Simulation summary

triclinic NSF (space group P1) by r²SCAN+D4 -> conventional cell volume 273.3 Å³, number of atoms in the cell 15
tetragonal Ca₂ZrO₄ (space group I4/mmm) by SevenNet-l3i5 (machine-learned potential) -> unit cell volume (14 atoms) 208.5 Å³, volume per atom 14.89 Å³